Calculated properties

Task: estimate the r2SCAN result for Co$_{2}$FePdSe$_{6}$ (space group R3).
Answer: magnetisation μ$_{0M}$ 0.21 T and spin polarisation at the Fermi level -1 %

Q: What does r2SCAN give for Co$_{4}$Ge$_{2}$Sc (space group P4$_{2}$/mnm)?
A: The magnetisation μ$_{0M}$ is 0.77 T and the spin polarisation at the Fermi level is -36 %.

Task: estimate the r2SCAN result for GdO$_{4}$Ru (space group P$\bar{1}$).
Answer: magnetisation μ$_{0M}$ 0.55 T

Task: estimate the r2SCAN result for Ni$_{16}$Y$_{7}$ (space group I$\bar{4}$2m).
Answer: magnetisation μ$_{0M}$ 0.025 T and spin polarisation at the Fermi level -19 %

Q: What does r2SCAN give for GaNbRhRu (space group F$\bar{4}$3m)?
A: The magnetisation μ$_{0M}$ is 0.18 T and the spin polarisation at the Fermi level is 57 %.

Q: What does r2SCAN give for InRu$_{2}$Sc (space group P4/mmm)?
A: The magnetisation μ$_{0M}$ is 0.099 T and the spin polarisation at the Fermi level is -45 %.

Q: What does r2SCAN give for SbSn$_{3}$Ti$_{12}$ (space group Pmmm)?
A: The magnetisation μ$_{0M}$ is 0.54 T and the spin polarisation at the Fermi level is -29 %.

Q: What does r²SCAN+U give for F$_{6}$NaSrV (space group P312)?
A: The magnetisation μ$_{0M}$ is 0.17 T.